r2SCAN+U shifted to the HSE06 gap run on Ag2Mn3O14P4 (#2) finished: long-wavelength limit of the optical refractive index n_∞ = 1.75, high-frequency relative permittivity = 3.05, refractive index at 589 nm = 1.77, optical anisotropy Δn in the long-wavelength limit = 0.027, birefringence value (Δn) at λ = 589 nm = 0.029, ν_d = 52
r2SCAN+rVV10 shifted to the HSE06 gap run on CaF8Sb2 (#12) finished: long-wavelength limit of the optical refractive index n_∞ = 1.63, high-frequency relative permittivity = 2.65, refractive index at 589 nm = 1.65, optical anisotropy Δn in the long-wavelength limit = 0.070, birefringence value (Δn) at λ = 589 nm = 0.077, ν_d = 40
r2SCAN shifted to the HSE06 gap run on BaFe2Se4 (barium iron selenide) (#87) finished: long-wavelength limit of the optical refractive index n_∞ = 2.80, high-frequency relative permittivity = 7.86, refractive index at 589 nm = 3.50, optical anisotropy Δn in the long-wavelength limit = 0.254, birefringence value (Δn) at λ = 589 nm = 0.411, photon energy hν at the 1 per micron onset of direct absorption = 2.26 eV
r2SCAN+rVV10 shifted to the HSE06 gap run on RbNaCaCl4 (rubidium sodium calcium chloride) (#74) finished: long-wavelength limit of the optical refractive index n_∞ = 1.56, high-frequency relative permittivity = 2.44, refractive index at 589 nm = 1.58, optical anisotropy Δn in the long-wavelength limit = 0.018, birefringence value (Δn) at λ = 589 nm = 0.020, ν_d = 47
r2SCAN shifted to the HSE06 gap run on intermetallic Nb2RhIrSn2 (#6) finished: long-wavelength limit of the optical refractive index n_∞ = 4.32, high-frequency relative permittivity = 18.7, refractive index at 589 nm = 6.07, optical anisotropy Δn in the long-wavelength limit = 0.001, birefringence value (Δn) at λ = 589 nm = 0.016, photon energy hν at the 1 per micron onset of direct absorption = 1.66 eV
r2SCAN+rVV10 shifted to the HSE06 gap run on AtNa (#225) finished: long-wavelength limit of the optical refractive index n_∞ = 1.98, high-frequency relative permittivity = 3.93, refractive index at 589 nm = 2.06, ν_d = 17, photon energy hν at the 1 per micron onset of direct absorption = 3.43 eV, calculated absorption onset relative to the band gap = 0.02 eV
r2SCAN shifted to the HSE06 gap run on CaMg2Ga2N4 (calcium magnesium gallium nitride) (#8) finished: long-wavelength limit of the optical refractive index n_∞ = 2.24, high-frequency relative permittivity = 5.04, refractive index at 589 nm = 2.35, optical anisotropy Δn in the long-wavelength limit = 0.057, birefringence value (Δn) at λ = 589 nm = 0.076, ν_d = 14
r2SCAN shifted to the HSE06 gap run on Cs2Pa3ReO12 (cesium protactinium rhenium oxide) (#166) finished: long-wavelength limit of the optical refractive index n_∞ = 2.02, high-frequency relative permittivity = 4.07, refractive index at 589 nm = 2.10, optical anisotropy Δn in the long-wavelength limit = 0.022, birefringence value (Δn) at λ = 589 nm = 0.013, ν_d = 16